crystal; symmetry; theory; result
Cu3Zn; Pmm2; MS-PBEl; "volume of the unit cell 47.64 Å³; number of formula units Z 1"
Rh3Bi; Pm-3m; r2SCAN meta-GGA; "volume of the conventional unit cell 64.04 Å³; number of atoms in the cell 4; volume per atom 16.01 Å³"
K2NiF4-type La2NiO4; -; DFT (PBE); volume of the unit cell (14 atoms) 188.7 Å³
Zr2CN4; P-3m1; PET-MAD-S 1.6 (machine-learned potential); "unit cell volume 88.00 Å³; number of atoms in the cell 7"
Ni2Co3RuSi4; P2/m; DFT (PBEsol); volume of the conventional unit cell (Z = 1) 118.3 Å³
MgMoRh2; P4/mmm; DFT-LDA; unit-cell volume (Z = 1) 57.03 Å³
CuCoInO4; P-1; r²SCAN+U; "volume of the unit cell 79.38 Å³; number of atoms in the cell 7"
Mg3SiO; Pm-3m; DFT-LDA; volume of the unit cell (Z = 1) 71.02 Å³
Rb2InBr5; I4mm; r²SCAN+rVV10; "volume of the unit cell (16 atoms) 603.5 Å³; volume per atom 37.72 Å³"
CuAl5; P4/mmm; DFT (PBEsol); "unit cell volume 91.36 Å³; number of atoms in the cell 6"
CaSe; R3m; PET-MAD-S 1.6 (machine-learned potential); "conventional cell volume (hexagonal axes, 12 atoms) 318.2 Å³; volume per atom 26.51 Å³"
V2Mo2O11; Cm; r2SCAN meta-GGA; "volume of the unit cell 432.6 Å³; number of atoms in the cell 30"